DFT results

When RuCaO4 in I41/amd (at T = 300 K) is calculated with r²SCAN, the phonon frequency at 50% of cumulative κ_lat (grain size 100 nm) is 66 cm-1 and the phonon frequency at 90% of cumulative κ_lat (grain size 100 nm) is 189 cm-1. When MoWSe3S in P3m1 (at T = 300 K) is calculated with r2SCAN+rVV10, the phonon frequency at 50% of cumulative κ_lat (grain size 100 nm) is 92 cm-1 and the phonon frequency at 90% of cumulative κ_lat (grain size 100 nm) is 139 cm-1. When Pt2In2O7 in Fd-3m (at 300 K) is calculated with r²SCAN, the phonon frequency at 50% of cumulative κ_lat (grain size 100 nm) is 92 cm-1 and the phonon frequency at 90% of cumulative κ_lat (grain size 100 nm) is 202 cm-1. We ran r2SCAN+U on MoVSrO6 in P1 (at T = 600 K) and found that its phonon frequency at 50% of cumulative κ_lat (grain size 100 nm) is 63 cm-1 and its phonon frequency at 90% of cumulative κ_lat (grain size 100 nm) is 256 cm-1. When beta-GaSe in P63/mmc (at 300 K) is calculated with r2SCAN+rVV10, the phonon frequency at 50% of cumulative κ_lat (grain size 100 nm) is 66 cm-1 and the phonon frequency at 90% of cumulative κ_lat (grain size 100 nm) is 110 cm-1. When K2ZrB2O6 in R-3m (at T = 300 K) is calculated with r²SCAN, the phonon frequency at 50% of cumulative κ_lat (grain size 100 nm) is 88 cm-1 and the phonon frequency at 90% of cumulative κ_lat (grain size 100 nm) is 242 cm-1. When Ta4FeNiO12 in Cmmm (at T = 600 K) is calculated with r2SCAN+U, the phonon frequency at 50% of cumulative κ_lat (grain size 100 nm) is 91 cm-1 and the phonon frequency at 90% of cumulative κ_lat (grain size 100 nm) is 323 cm-1. We ran r²SCAN on AlN in Fm-3m (at T = 300 K) and found that its phonon frequency at 50% of cumulative κ_lat (grain size 100 nm) is 331 cm-1 and its phonon frequency at 90% of cumulative κ_lat (grain size 100 nm) is 518 cm-1. When MgAg2SiTe4 in I-42m (at T = 300 K) is calculated with r2SCAN+rVV10, the phonon frequency at 50% of cumulative κ_lat (grain size 100 nm) is 39 cm-1 and the phonon frequency at 90% of cumulative κ_lat (grain size 100 nm) is 95 cm-1. When CuKS in Pnma (at T = 300 K) is calculated with r2SCAN+rVV10, the phonon frequency at 50% of cumulative κ_lat (grain size 100 nm) is 39 cm-1 and the phonon frequency at 90% of cumulative κ_lat (grain size 100 nm) is 103 cm-1. When RhAgGeS4 in Imma (at T = 300 K) is calculated with r²SCAN, the phonon frequency at 50% of cumulative κ_lat (grain size 100 nm) is 61 cm-1 and the phonon frequency at 90% of cumulative κ_lat (grain size 100 nm) is 191 cm-1. We ran r²SCAN on CaSrF4 in P4/mmm (at T = 300 K) and found that its phonon frequency at 50% of cumulative κ_lat (grain size 100 nm) is 105 cm-1 and its phonon frequency at 90% of cumulative κ_lat (grain size 100 nm) is 261 cm-1. We ran r²SCAN on TiCaTeO6 in P312 (at T = 300 K) and found that its phonon frequency at 50% of cumulative κ_lat (grain size 100 nm) is 90 cm-1 and its phonon frequency at 90% of cumulative κ_lat (grain size 100 nm) is 234 cm-1. We ran r²SCAN on CrAlZnS4 in Imma (at T = 300 K) and found that its phonon frequency at 50% of cumulative κ_lat (grain size 100 nm) is 88 cm-1 and its phonon frequency at 90% of cumulative κ_lat (grain size 100 nm) is 203 cm-1. We ran r²SCAN on Cr5Ge3 in I4/mcm (at T = 300 K) and found that its phonon frequency at 50% of cumulative κ_lat (grain size 100 nm) is 86 cm-1 and its phonon frequency at 90% of cumulative κ_lat (grain size 100 nm) is 198 cm-1. When W3Gd2O12 in C2/c (at T = 300 K) is calculated with r²SCAN, the phonon frequency at 50% of cumulative κ_lat (grain size 100 nm) is 49 cm-1 and the phonon frequency at 90% of cumulative κ_lat (grain size 100 nm) is 308 cm-1. We ran r²SCAN on BaSrSi4 in Pnma (at 300 K) and found that its phonon frequency at 50% of cumulative κ_lat (grain size 100 nm) is 37 cm-1 and its phonon frequency at 90% of cumulative κ_lat (grain size 100 nm) is 87 cm-1. We ran r²SCAN on InLiSi2O6 pyroxene (at T = 600 K) and found that its phonon frequency at 50% of cumulative κ_lat (grain size 100 nm) is 86 cm-1 and its phonon frequency at 90% of cumulative κ_lat (grain size 100 nm) is 520 cm-1. When wurtz-stannite CdLi2GeO4 (at T = 300 K) is calculated with r²SCAN, the phonon frequency at 50% of cumulative κ_lat (grain size 100 nm) is 67 cm-1 and the phonon frequency at 90% of cumulative κ_lat (grain size 100 nm) is 240 cm-1. We ran r²SCAN on NdGa3B4O12 in R32 (at T = 300 K) and found that its phonon frequency at 50% of cumulative κ_lat (grain size 100 nm) is 101 cm-1 and its phonon frequency at 90% of cumulative κ_lat (grain size 100 nm) is 234 cm-1. When double perovskite TiMgNd2O6 (at T = 300 K) is calculated with r²SCAN, the phonon frequency at 50% of cumulative κ_lat (grain size 100 nm) is 69 cm-1 and the phonon frequency at 90% of cumulative κ_lat (grain size 100 nm) is 289 cm-1. We ran r²SCAN on CdGeO3 perovskite in Pnma (at 600 K) and found that its phonon frequency at 50% of cumulative κ_lat (grain size 100 nm) is 77 cm-1 and its phonon frequency at 90% of cumulative κ_lat (grain size 100 nm) is 357 cm-1. We ran r²SCAN on Ca3In2Si3O12 in Ia-3d (at 600 K) and found that its phonon frequency at 50% of cumulative κ_lat (grain size 100 nm) is 80 cm-1 and its phonon frequency at 90% of cumulative κ_lat (grain size 100 nm) is 256 cm-1. When IrRuMgO6 in P-31c (at T = 300 K) is calculated with r²SCAN, the phonon frequency at 50% of cumulative κ_lat (grain size 100 nm) is 105 cm-1 and the phonon frequency at 90% of cumulative κ_lat (grain size 100 nm) is 241 cm-1. We ran r2SCAN+rVV10 on ThSe3 in P21/m (at T = 600 K) and found that its phonon frequency at 50% of cumulative κ_lat (grain size 100 nm) is 36 cm-1 and its phonon frequency at 90% of cumulative κ_lat (grain size 100 nm) is 120 cm-1. When ZnNd2BaO5 in I4/mcm (at T = 300 K) is calculated with r²SCAN, the phonon frequency at 50% of cumulative κ_lat (grain size 100 nm) is 72 cm-1 and the phonon frequency at 90% of cumulative κ_lat (grain size 100 nm) is 244 cm-1. When W2CaO6 in C2/m (at T = 600 K) is calculated with r2SCAN+U, the phonon frequency at 50% of cumulative κ_lat (grain size 100 nm) is 75 cm-1 and the phonon frequency at 90% of cumulative κ_lat (grain size 100 nm) is 292 cm-1. When Mg3NF3 in Pm-3m (at T = 300 K) is calculated with r²SCAN, the phonon frequency at 50% of cumulative κ_lat (grain size 100 nm) is 182 cm-1 and the phonon frequency at 90% of cumulative κ_lat (grain size 100 nm) is 331 cm-1. When Sc2CaBaF10 in I4/mmm (at T = 300 K) is calculated with r²SCAN, the phonon frequency at 50% of cumulative κ_lat (grain size 100 nm) is 66 cm-1 and the phonon frequency at 90% of cumulative κ_lat (grain size 100 nm) is 304 cm-1. We ran r²SCAN on GaAuO2 in P63/mmc (at T = 600 K) and found that its phonon frequency at 50% of cumulative κ_lat (grain size 100 nm) is 100 cm-1 and its phonon frequency at 90% of cumulative κ_lat (grain size 100 nm) is 271 cm-1. When WGa2MnO8 in Cmmm (at T = 600 K) is calculated with r2SCAN+U, the phonon frequency at 50% of cumulative κ_lat (grain size 100 nm) is 132 cm-1 and the phonon frequency at 90% of cumulative κ_lat (grain size 100 nm) is 438 cm-1. We ran r2SCAN+U on CrBO3 in R-3c (at T = 600 K) and found that its phonon frequency at 50% of cumulative κ_lat (grain size 100 nm) is 175 cm-1 and its phonon frequency at 90% of cumulative κ_lat (grain size 100 nm) is 330 cm-1.